Simulation summary

Compound	Symmetry	Case	Method	Remark	Calculated VBM–CBM gap [eV]
TmPdAs	No. 62	-	HSE06	4f levels left out	0.00
Hf2SnS2Se4	No. 156	uniaxial strain ∥ [11-20]: +2%	DD-r2SCANH+SOC	-	1.10
Sr3PtSb2	Pnma	-	HSE06	-	0.37
Rb3Zr2I7	No. 15	-	r2SCAN+rVV10	-	0.71